{"formula": "Mg2Os(CN)6", "sg": "Immm", "xc": "r2SCAN+rVV10", "volume of the unit cell (Z = 2) [Å³]": 703.2}
{"formula": "Al3InAsSb3", "sg": "Cm", "xc": "HSE06", "conventional cell volume [Å³]": 462.2, "number of formula units Z": 2}
{"formula": "ScCo₃Al₄", "sg": "No. 229", "xc": "PBEsol", "unit cell volume (16 atoms) [Å³]": 209.3, "volume per atom [Å³]": 13.08}
{"formula": "TiV₃O₉", "sg": "No. 12", "xc": "HSE06", "unit cell volume [Å³]": 621.9, "number of atoms in the cell": 52, "volume per atom [Å³]": 11.96}
{"formula": "Zr₂Rh", "sg": "No. 140", "xc": "PBEsol", "cell volume V [Å³]": 230.5, "number of formula units Z": 4, "volume per atom [Å³]": 19.21}
{"formula": "In₇AlP₆Sb₂", "sg": "No. 6", "xc": "PBEsol", "cell volume V [Å³]": 429.0, "number of formula units Z": 1}
{"formula": "Y₂NiSb₂", "sg": "No. 115", "xc": "r2SCAN", "volume of the conventional unit cell [Å³]": 123.7, "number of atoms in the cell": 5}
{"formula": "CsInF₄", "sg": "No. 38", "xc": "PBEsol", "unit cell volume [Å³]": 244.6, "number of atoms in the cell": 12}